DFT results

crystal, symmetry, functional, remark, result
Cd3Au, Pm-3m, r2SCAN, -, cell volume (Z = 1) 78.92 Å³
Y2MgHfS6, P21/c, r2SCAN, -, unit cell volume (20 atoms) 422.0 Å³; volume per atom 21.10 Å³
Ir2CoCr13, P4/mmm, r2SCAN, doubtful, unit cell volume 208.0 Å³; number of atoms in the cell 16
NbBaCsSe4, P2_1/m, PBE, -, unit cell volume 535.9 Å³; number of formula units Z 2
Zn2Pd3Zr3, P6_3/mcm, r2SCAN, -, volume of the conventional unit cell 283.0 Å³; number of atoms in the cell 16
GaInS2, I4/mcm, r2SCAN+rVV10, -, conventional cell volume (16 atoms) 365.1 Å³
Ag2AsTeS4, P1, r2SCAN+rVV10, -, unit cell volume (Z = 1) 198.3 Å³; volume per atom 24.79 Å³
Ca2Li3N2, R-3m, r2SCAN, -, "volume of the unit cell (hexagonal axes, Z = 3) 344.4 Å³"
VTaC2, P-6m2, r2SCAN, -, unit cell volume 40.29 Å³; number of atoms in the cell 4; volume per atom 10.07 Å³
Cd2MgSSe2, Immm, LDA, -, volume of the conventional unit cell (12 atoms) 247.0 Å³
ZnCdS2, P-4m2, LDA, -, unit cell volume (4 atoms) 85.64 Å³; volume per atom 21.41 Å³
MnAgSi, P4/nmm, SevenNet-0 (machine-learned potential), -, cell volume V 89.93 Å³; number of formula units Z 2; volume per atom 14.99 Å³
C26H26O8, P-1, r2SCAN+rVV10, -, unit cell volume 538.2 Å³; number of atoms in the cell 60
Ga2Ni6Pr3, Im-3m, r2SCAN, -, unit cell volume 741.0 Å³; number of formula units Z 4; volume per atom 16.84 Å³
GaTl3Ni4Mn4Nb4, P-43m, LDA, not the ground state; doubtful, unit cell volume (16 atoms) 223.7 Å³
Pt2Ti12C6N5, R-3m, r2SCAN, -, "unit cell volume (hexagonal axes, 75 atoms) 792.0 Å³"
Al4Ga2In3ScN10, C2, HSE06, -, volume of the unit cell 494.3 Å³; number of formula units Z 2
InAlOs2O8, P-1, MACE-MPA-0 (machine-learned potential), -, unit cell volume 133.5 Å³; number of formula units Z 1
In5O6HCl4, Cmc2_1, optB86b-vdW, -, conventional cell volume 1130 Å³; number of atoms in the cell 64
TiWMoNi, F-43m, r2SCAN, -, volume of the unit cell (16 atoms) 232.1 Å³
BiSnCu8Ba4As6, I-42m, PBEsol, -, cell volume (Z = 2) 817.7 Å³
Al2RhRu2Ti, Cmmm, r2SCAN+SOC, -, conventional cell volume 163.7 Å³; number of formula units Z 2
WO3, Imma, PBEsol, -, volume of the conventional unit cell 216.3 Å³; number of formula units Z 4
Ta2CAs2, R-3m, vdW-DF3-opt2, -, unit cell volume (hexagonal axes) 238.9 Å³; number of formula units Z 3; volume per atom 15.93 Å³
InCd2KSe4, I-42m, r2SCAN, -, volume of the conventional unit cell (Z = 2) 493.1 Å³
NbVRb2O6, Fm-3m, LDA, -, conventional cell volume (40 atoms) 475.7 Å³
ZnCdMg2O4, Pm, AM05, -, unit-cell volume 104.9 Å³; number of formula units Z 1
In4AlN2As3, R3m, r2SCAN, -, "conventional cell volume (hexagonal axes, 30 atoms) 650.9 Å³"
Rh2Mg, P6_3/mmc, PBEsol, -, volume of the conventional unit cell 186.2 Å³; number of formula units Z 4; volume per atom 15.52 Å³
Mo2TaN, C2/m, rev-vdW-DF2, -, unit cell volume (8 atoms) 108.8 Å³; volume per atom 13.61 Å³
SnZnNiCo, F-43m, PBEsol, -, unit cell volume (Z = 4) 210.3 Å³
rock-salt RbF, Fm-3m, HSEsol, -, cell volume V (Z = 4) 174.5 Å³